According to r²SCAN, Ge 3d in full-Heusler FeCo2Ge (reference: germanium, in space group 227) has a binding energy below the Fermi energy of 29.22 eV, a core-level binding energy shift of -0.14 eV, an initial-state component of the XPS chemical shift of 0.22 eV and a final-state contribution to the core-level shift of -0.36 eV.
According to r²SCAN, Zr 3d in Au2Zr [I4/mmm, tetragonal] (reference: zirconium, in space group 194) has a binding energy below the Fermi energy of 179.93 eV, a core-level binding energy shift of 1.13 eV, an initial-state component of the XPS chemical shift of 1.25 eV and a final-state contribution to the core-level shift of -0.12 eV.